Simulation summary

crystal	space group	method	remark	result
Cs2Pb2Br5Cl	I4/mmm	PET-MAD-S 1.6+D3(BJ) (machine-learned potential)	-	volume of the unit cell 804.9 Å³; number of atoms in the cell 20
Au6In	C2/m	r²SCAN+SOC	-	conventional cell volume (14 atoms) 249.8 Å³
EuAu2Al10	Cmcm	PBE+U	-	unit-cell volume (Z = 4) 944.3 Å³
Sr2Gd3Mg4	I4/mmm	DFT-PBE	-	unit cell volume (Z = 2) 585.0 Å³
La3Sc	P6_3/mmc	PET-OMat-S (machine-learned potential)	-	unit cell volume (8 atoms) 275.1 Å³
AgMgVO4	R-3	DFT-r2SCAN	-	conventional cell volume (hexagonal axes, Z = 6) 577.1 Å³; volume per atom 13.74 Å³
Cs9(CN)2I7	C2/m	SCAN	-	cell volume V (Z = 2) 1665 Å³; volume per atom 41.63 Å³
gray As	R-3m	DFT-r2SCAN	it relaxed far from the starting structure	conventional cell volume (hexagonal axes) 170.6 Å³; number of atoms in the cell 6; volume per atom 28.44 Å³
Cs2NiCrS4	C2	DFT-r2SCAN	-	unit-cell volume (16 atoms) 451.0 Å³
ordered Cd0.25Zn0.75Se	P-4m2	BLYP	-	volume of the unit cell (8 atoms) 207.2 Å³
HfNb3CN2	Imm2	DFT-r2SCAN	-	unit-cell volume 175.0 Å³; number of formula units Z 2; volume per atom 12.50 Å³
Li3CrH3O	Immm	DFT-r2SCAN	-	cell volume V 128.2 Å³; number of formula units Z 2
C2BiSbO6	R3m	sX-LDA	-	volume of the conventional unit cell (hexagonal axes) 373.5 Å³; number of atoms in the cell 30; volume per atom 12.45 Å³
HfZr3N4	I4/mmm	DFT-PBE	-	conventional cell volume (16 atoms) 192.3 Å³
lutetium digermanate (Lu2Ge2O7)	C2/m	DFT-PBEsol	-	volume of the conventional unit cell 297.7 Å³; number of formula units Z 2; volume per atom 13.53 Å³
HgB2C8N8	P-3m1	HSE06+D3	-	cell volume (Z = 1) 312.7 Å³
K2PtF4	I4/mmm	MACE-MPA-0 (machine-learned potential)	-	volume of the conventional unit cell (Z = 2) 268.7 Å³
ScPtNiSn	F-43m	DFT-PBEsol	-	cell volume V (16 atoms) 258.8 Å³
Pt4Au5	I4/mmm	vdW-DF-cx	-	unit-cell volume (Z = 2) 292.1 Å³; volume per atom 16.23 Å³
Tl3NbSe4	I-43m	HSEsol	-	conventional cell volume 479.0 Å³; number of atoms in the cell 16; volume per atom 29.94 Å³
Ag2CuInS4	C2	DFT-r2SCAN	-	cell volume (16 atoms) 351.1 Å³; volume per atom 21.94 Å³
TaFeNiAl	F-43m	mBEEF	-	cell volume V 206.6 Å³; number of atoms in the cell 16
bcc molybdenum	-	DFT-r2SCAN	-	conventional cell volume 31.35 Å³; number of atoms in the cell 2
Cs6CdPb8	R-3	r²SCAN+rVV10	-	unit cell volume (hexagonal axes, Z = 3) 2135 Å³
La2SnO	P4/nmm	r²SCAN+rVV10	-	cell volume V (8 atoms) 210.6 Å³
ordered In0.2Ga0.8As	Cm	DFT-r2SCAN	-	unit cell volume (20 atoms) 476.3 Å³
CdSiS3	R-3	MACE-MPA-0 (machine-learned potential)	-	unit-cell volume (hexagonal axes) 583.6 Å³; number of formula units Z 6; volume per atom 19.45 Å³
La2Bi	I4/mmm	DFT-PBEsol	-	volume of the conventional unit cell (12 atoms) 392.1 Å³
TiWMoC2	R3m	DFT-PBEsol	-	cell volume (hexagonal axes) 171.5 Å³; number of atoms in the cell 15
Rh4Pt2BeAl6	R-3m	DFT-r2SCAN	-	volume of the unit cell (hexagonal axes, 39 atoms) 539.8 Å³
NaNdTi2O6	P-1	DFT-r2SCAN	-	volume of the unit cell (Z = 4) 454.8 Å³; volume per atom 11.37 Å³
CsGa3Te8Cl12	R32	r²SCAN+rVV10	-	unit cell volume (hexagonal axes, Z = 3) 2522 Å³